Computed values

Crystal; Symmetry; System; Theory; Remark; Result
CaLaZnAl; #216; -; r2SCAN; -; "ε″ (interband, 3 eV) 5.8; ε″ (interband, 5 eV) 4.1"
melt-quenched amorphous Si0.74Al0.18Y0.08O1.87; -; -; r2SCAN; a learned potential made the glass; low-frequency dielectric constant 5.135
rocksalt ScBi; -; neutral vacant Sc site (Va(Sc)), Sc-rich; r2SCAN+rVV10; -; energy of formation 3.1 eV
La2MgAg4Al3; #115; -; r2SCAN; -; "⟨V_Bader⟩(La) 24.2 Å^3; ⟨V_Bader⟩(Mg) 7.4 Å^3; ⟨V_Bader⟩(Ag) 29.8 Å^3; ⟨V_Bader⟩(Al) 14.9 Å^3"
K2PdBr4; #123; free holes; r2SCAN + SOC; The undoped crystal's own electrons and holes change the coefficient by 10 μV/K or more up to 10¹⁸ per cm³ at 900 K, and the second set's often at heavier doping and lower temperature too. Those values hang on the gap, and on giving electrons and holes the same relaxation time. r2SCAN usually makes a gap too narrow. HSE06 gives these bands a gap of 2.42 eV; "maximum PF/τ at room temperature 8.8 ×10¹⁰ W/(m K² s); maximum PF/τ at 600 K 15 ×10¹⁰ W/(m K² s); maximum PF/τ at 900 K 15 ×10¹⁰ W/(m K² s)"
K3AlSe3; #14; -; r2SCAN+rVV10; -; C46 -2.9 GPa
HfTa3; #225; -; r2SCAN; -; theoretical electronic band gap 0.0 eV
RhSn4; #68; -; r2SCAN; -; D(EF) 0.40 per eV per atom
Ce5Si4; #92; -; r2SCAN; -; "average net Bader charge per Ce atom 1.22 e; average net Bader charge per Si atom -1.53 e"
Ba2YScTe5; #36; -; r2SCAN+rVV10; -; electron band mass 0.47 m0
Mg6RhSb2; #189; -; r2SCAN; -; "absorption cross section per unit volume of a small sphere in water from 400 to 700 nm 18 μm²/μm³; absorption cross section per unit volume of a small sphere in water from 700 to 1350 nm 8.2 μm²/μm³"
Cs6AlSb3; #11; -; r2SCAN + SOC; -; "hole-band spin splitting 0.00 meV; coefficient α of the SOC-induced valence-band spin splitting 0.00 eV Å; CB spin splitting 0.00 meV; conduction-band spin-splitting coefficient α 0.00 eV Å"
junction between InxAl1−xAs (x = 0.8125) and Cd0.6875Mg0.3125S0.625Te0.375 grown on CdSe0.9375Te0.0625(110); -; -; HSE06 + SOC; -; "valence band offset ΔEv (positive if lower in the second layer) 0.669 eV; theoretical bandgap of the first layer 0.396 eV; theoretical bandgap of the second layer 1.605 eV"
K3Mg2NpS6; #12; -; r2SCAN; -; electron band mass 7.30 m0
GdMgCu; #189; -; r2SCAN; -; "electric field gradient Vzz at Gd 5.50 ×10²¹ V/m²; (Vxx − Vyy)/Vzz at the Gd site 0.16; magnitude of the Gd quadrupole coupling constant 169 MHz; highest pure quadrupole resonance frequency of gadolinium 84.8 MHz; electric field gradient Vzz at Mg -0.38 ×10²¹ V/m²; (Vxx − Vyy)/Vzz at the Mg site 0.42"
alpha-GeSe; #62; Se-site As (As(Se)); r2SCAN+rVV10 with HSE06 band edges; -; "acceptor level (0/-) above Ev 0.05 eV; acceptor level (0/-) below Ec 1.31 eV"